r2SCAN meta-GGA gives hexagonal CoMo3Zr2 in P63/mmc a principal component of the electric field gradient at the zirconium site of -3.42 ×10²¹ V/m², a (V_xx − V_yy)/V_zz at the Zr site of 0.12, a Zr quadrupolar coupling magnitude of 14.6 MHz, a Zr NQR frequency ν_NQR (highest line) of 4.36 MHz, a principal component of the electric field gradient at the molybdenum site of -5.36 ×10²¹ V/m² and a (V_xx − V_yy)/V_zz at the Mo site of 0.58.
r²SCAN+rVV10 shifted to the HSE06 gap predicts that triclinic C12H8AgN3O5 in P-1 has a zero-frequency electronic refractive index of 2.31, an electronic part of the relative permittivity (ε_el) of 5.34, a long-wavelength birefringence of 1.408, a refractive-index anisotropy at 589 nm of 1.210 and a direct absorption onset at α = 1 μm⁻¹ of 1.58 eV.
r2SCAN meta-GGA predicts that tetragonal Pd7MnTe2 in I4/mmm has a resistivity–mean free path product along the worst axis of 18.1 ×10⁻¹⁶ Ω m² and a charge-current spin polarization P_j of 27 %.
r²SCAN+U gives triclinic NbCoSr3O7 in P1 an n-type DOS effective mass of 1.2 m0, an effective DOS N_c (T = 300 K) of 3.1e+19 cm⁻³, a separation between the lowest conduction band and the next one of the same spin of 0.76 eV, an effective mass of holes of 1.1 m0, a valence-band density-of-states effective mass of 2.9 m0 and a N_v at 300 K of 1.2e+20 cm⁻³.
r²SCAN+rVV10 shifted to the HSE06 gap predicts that rhombohedral Y3K3TeS8 in R-3m has a calculated excess of the optical onset over the energy gap of 0.17 eV, a direct absorption onset at α = 10 μm⁻¹ of 2.71 eV, an optical absorption coefficient for vertical transitions at a wavelength of 589 nm of 0.00 per μm and an ideal solar cell efficiency η (thickness L = 0.5 μm, direct absorption) of 9.1 %.
r2SCAN meta-GGA gives K2MnCr2Se6 in C2/m a ΔE_f of -1.03 eV/atom.
r²SCAN with HSE06's shift gives amorphous SnO2–SiO2–ZnO (52 mol% SnO2, 26 mol% SiO2, 22 mol% ZnO) (remark: a learned potential made the glass) a refractive index n at λ = 633 nm of 1.876.
r2SCAN meta-GGA gives anatase TiO2 ([100] axis strained uniaxially by -0.75%) a lowest ω_opt(Γ) (< 0 if imaginary) of 138.0 cm⁻¹, an orientationally averaged electronic relative permittivity ε_r,∞ of 6.002 and a direction-averaged n(0) of 2.450. Measurements on unstrained TiO2 (anatase, I41/amd) find an electronic permittivity of 6.25 (at 600 nm) and a refractive index of 2.5 (rounded value).
r2SCAN meta-GGA gives the (113) face of monoclinic Zr8YSrC3N7 in P2/m (remark: on (113), with the saddle 0.56 eV below the gas) a r2SCAN E_act for surface dissociation of NH3 (gas-phase initial state) of 0.00 eV.
r2SCAN meta-GGA predicts that orthorhombic Au2Na4SbAs in Amm2 has a number of 5d electrons per gold atom in filled states of 9.8, a centre of gravity of the occupied Au 5d states with respect to the top of the valence band of -4.10 eV, a number of 5s electrons per antimony atom in filled states of 1.7, a centre of gravity of the occupied Sb 5s states with respect to the top of the valence band of -8.86 eV, a number of 5p electrons per antimony atom in filled states of 4.4 and a centre of gravity of the occupied Sb 5p states with respect to the top of the valence band of -1.78 eV.
r²SCAN+rVV10 gives monoclinic Gd6Fr2N2Te7 in C2/m a T_N of 5.1 K, a mean-field ordering temperature of 8.9 K, a Curie-Weiss temperature θ_CW of -7.8 K, a magnon energy bandwidth of 0.95 meV, a highest magnon speed of 0.23 km/s and a lowest spin-wave speed c_min of 0.16 km/s.
r2SCAN meta-GGA predicts that orthorhombic BiLa2F11 in Ibam has a number of 6p electrons per bismuth atom in filled states of 0.8, a centre of gravity of the occupied Bi 6p states with respect to the top of the valence band of -4.10 eV, a number of 2p electrons per fluorine atom in filled states of 5.5 and a centre of gravity of the occupied F 2p states with respect to the top of the valence band of -1.55 eV.